Q: What does DFT (r2SCAN) give for intermetallic HfTcCoSn in F-43m, No. 216?
A: The energy above the convex hull is 71 meV/atom, the E_coh is 5.44 eV atom⁻¹, the total DOS at the Fermi energy is 0.02 per eV per atom, the unrenormalized Sommerfeld coefficient γ_0 is 0.24 mJ/(mol K²), the volumetric mass density is 11.8 g/cm³ and the heat of formation with spin-orbit effects included is -0.287 eV atom⁻¹.

Task: estimate the r2SCAN+rVV10 result for cesium mercury chloride (CsHgCl2) in I4/mmm, No. 139.
Answer: energy above the convex hull 49 meV/atom, E_coh 2.53 eV atom⁻¹, total DOS at the Fermi energy 0.006 per eV per atom, unrenormalized Sommerfeld coefficient γ_0 0.060 mJ/(mol K²), volumetric mass density 5.21 g/cm³ and heat of formation with spin-orbit effects included -1.484 eV atom⁻¹

Q: What does DFT (r2SCAN) give for Zr4SnGeC2 in P-6m2, No. 187?
A: The energy above the convex hull is 41 meV/atom, the E_coh is 6.53 eV atom⁻¹, the total DOS at the Fermi energy is 0.31 per eV per atom, the unrenormalized Sommerfeld coefficient γ_0 is 5.92 mJ/(mol K²), the volumetric mass density is 6.96 g/cm³ and the heat of formation with spin-orbit effects included is -0.892 eV atom⁻¹.

Task: estimate the DFT (r2SCAN) result for intermetallic Sr2PtZn3Ga4 in P-4m2, No. 115.
Answer: energy above the convex hull 52 meV/atom, E_coh 3.02 eV atom⁻¹, total DOS at the Fermi energy 0.41 per eV per atom, unrenormalized Sommerfeld coefficient γ_0 9.7 mJ/(mol K²), volumetric mass density 6.99 g/cm³ and heat of formation with spin-orbit effects included -0.507 eV atom⁻¹

Q: What does DFT (r2SCAN) give for MnCo2Pt9 in P4/mmm?
A: The energy above the convex hull is 0.0 meV/atom, the E_coh is 5.58 eV atom⁻¹, the total DOS at the Fermi energy is 0.80 per eV per atom, the unrenormalized Sommerfeld coefficient γ_0 is 22.8 mJ/(mol K²), the volumetric mass density is 18.21 g/cm³ and the heat of formation with spin-orbit effects included is -0.242 eV atom⁻¹.

Q: What does r2SCAN+rVV10 give for intermetallic La5YBi6 in C2/m, No. 12?
A: The energy above the convex hull is 8 meV/atom, the E_coh is 4.67 eV atom⁻¹, the total DOS at the Fermi energy is 0.09 per eV per atom, the unrenormalized Sommerfeld coefficient γ_0 is 2.5 mJ/(mol K²), the volumetric mass density is 7.94 g/cm³ and the heat of formation with spin-orbit effects included is -1.260 eV atom⁻¹.

Q: What does DFT (r2SCAN) give for CaZr4S8 in R-3m?
A: The energy above the convex hull is 0.0 meV/atom, the E_coh is 5.66 eV atom⁻¹, the total DOS at the Fermi energy is 0.36 per eV per atom, the unrenormalized Sommerfeld coefficient γ_0 is 11.0 mJ/(mol K²) and the volumetric mass density is 3.57 g/cm³.

Task: estimate the DFT (r2SCAN) result for titanium manganese germanide (TiMnGe) in P-62m, No. 189.
Answer: energy above the convex hull 0.0 meV/atom, E_coh 4.51 eV atom⁻¹, total DOS at the Fermi energy 0.36 per eV per atom, unrenormalized Sommerfeld coefficient γ_0 2.52 mJ/(mol K²) and volumetric mass density 6.36 g/cm³

Q: What does DFT (r2SCAN) give for Ca2MgRh5B2 in P4/mbm?
A: The energy above the convex hull is 0.0 meV/atom, the E_coh is 5.14 eV atom⁻¹, the total DOS at the Fermi energy is 0.33 per eV per atom, the unrenormalized Sommerfeld coefficient γ_0 is 7.8 mJ/(mol K²) and the volumetric mass density is 7.41 g/cm³.

Task: estimate the DFT (r2SCAN) result for zirconium iridium silicide (Zr4Ir7Si6) in Im-3m, No. 229.
Answer: energy above the convex hull 0.0 meV/atom, E_coh 7.00 eV atom⁻¹, total DOS at the Fermi energy 0.21 per eV per atom, unrenormalized Sommerfeld coefficient γ_0 8.3 mJ/(mol K²), volumetric mass density 11.89 g/cm³ and heat of formation with spin-orbit effects included -1.061 eV atom⁻¹

Task: estimate the DFT (r2SCAN) result for Ba4Sr2Ca3 in C2/m.
Answer: energy above the convex hull 13 meV/atom, E_coh 2.00 eV atom⁻¹, total DOS at the Fermi energy 0.62 per eV per atom, unrenormalized Sommerfeld coefficient γ_0 13.14 mJ/(mol K²) and volumetric mass density 2.78 g/cm³

Q: What does DFT (r2SCAN) give for nickel tin telluride (Ni2SnTe) in P-6m2, No. 187?
A: The energy above the convex hull is 23 meV/atom, the E_coh is 3.93 eV atom⁻¹, the total DOS at the Fermi energy is 0.43 per eV per atom, the unrenormalized Sommerfeld coefficient γ_0 is 4.08 mJ/(mol K²), the volumetric mass density is 8.68 g/cm³ and the heat of formation with spin-orbit effects included is -0.210 eV atom⁻¹.